crystal; method; interface energy [J/m²]
film of Sc on 3C-SiC (110); r²SCAN; -0.04
film of PdSi on ZnTe (110); r²SCAN; 0.76
film of TiAl2 on SiGe (001); r²SCAN; 0.94
film of Zr2Si on Si (001); r²SCAN; 0.677